Calculated properties

crystal & symmetry & method & result \\
\hline
orthorhombic La$_{2}$Th & Immm & r²SCAN+rVV10 & shear modulus 18 GPa; elastic modulus (E) 46 GPa \\
tetragonal SrAuZn$_{2}$Ga & I4mm & r2SCAN meta-GGA & shear modulus 23.6 GPa; elastic modulus (E) 63.3 GPa; Poisson coefficient 0.34; ρ 7.78 g cm⁻³; inverse volume compressibility 67.7 GPa; universal elastic anisotropy index 1.1 \\
hexagonal Ca$_{2}$Au$_{2}$AsP & P-6m2 & r2SCAN meta-GGA & shear modulus 34.9 GPa; elastic modulus (E) 90.3 GPa; Poisson coefficient 0.29; ρ 7.43 g cm⁻³; inverse volume compressibility 66.5 GPa; universal elastic anisotropy index 0.67 \\
trigonal Ca$_{2}$Al$_{2}$Se$_{5}$ & P-3m1 & r²SCAN+rVV10 & shear modulus 19.9 GPa; elastic modulus (E) 50.6 GPa; Poisson coefficient 0.27; ρ 3.79 g cm⁻³; inverse volume compressibility 35.7 GPa; universal elastic anisotropy index 0.60 \\
tetragonal AgMg$_{2}$GaS$_{4}$ & I-42m & r2SCAN meta-GGA & shear modulus 21 GPa; elastic modulus (E) 57 GPa \\
cubic Au$_{3}$TaSe$_{4}$ & P-43m & r²SCAN+rVV10 & shear modulus 16.4 GPa; elastic modulus (E) 42.5 GPa; Poisson coefficient 0.30; ρ 8.31 g cm⁻³; inverse volume compressibility 34.9 GPa; universal elastic anisotropy index 0.48 \\
orthorhombic MnFeGaO$_{4}$ & Imma & r²SCAN+U & shear modulus 66 GPa; elastic modulus (E) 177 GPa \\
C8H9NO3 & P-1 & r²SCAN+rVV10 & shear modulus 7.2 GPa; elastic modulus (E) 18.6 GPa; Poisson coefficient 0.30; ρ 1.55 g cm⁻³; inverse volume compressibility 13.7 GPa; universal elastic anisotropy index 7.0 \\
cubic MgCuAgGa & F-43m & r2SCAN meta-GGA & shear modulus 27.2 GPa; elastic modulus (E) 74.4 GPa; Poisson coefficient 0.37; ρ 7.15 g cm⁻³; inverse volume compressibility 93.1 GPa; universal elastic anisotropy index 4.0 \\
orthorhombic NiGe & Pnma & r2SCAN meta-GGA & shear modulus 71 GPa; elastic modulus (E) 184 GPa \\
orthorhombic Be$_{2}$GaGe$_{2}$N$_{5}$ & C222$_{1}$ & r2SCAN meta-GGA & shear modulus 143 GPa; elastic modulus (E) 349 GPa \\
monoclinic trisodium hexafluoromanganate & P2$_{1}$/c & r²SCAN+U & shear modulus 23.4 GPa; elastic modulus (E) 61.1 GPa; Poisson coefficient 0.30; ρ 3.19 g cm⁻³; inverse volume compressibility 51.7 GPa; universal elastic anisotropy index 0.31 \\
rhombohedral AgRhS$_{2}$ & R3m & r2SCAN meta-GGA & shear modulus 28.3 GPa; elastic modulus (E) 77.3 GPa; Poisson coefficient 0.37; ρ 6.28 g cm⁻³; inverse volume compressibility 97.5 GPa; universal elastic anisotropy index 0.95 \\
triclinic Pd$_{13}$Te$_{2}$ & P-1 & r2SCAN meta-GGA & shear modulus 30 GPa; elastic modulus (E) 84 GPa \\
trigonal Ca$_{2}$Zn$_{6}$In & P-3m1 & r2SCAN meta-GGA & shear modulus 13.6 GPa; elastic modulus (E) 37.9 GPa; Poisson coefficient 0.39; ρ 5.60 g cm⁻³; inverse volume compressibility 58.2 GPa; universal elastic anisotropy index 22 \\
triclinic C9H10EuN3O9 & P-1, #2 & r²SCAN+rVV10 & shear modulus 9.9 GPa; elastic modulus (E) 26.1 GPa; Poisson coefficient 0.32; ρ 2.36 g cm⁻³; inverse volume compressibility 18.8 GPa; universal elastic anisotropy index 3.2 \\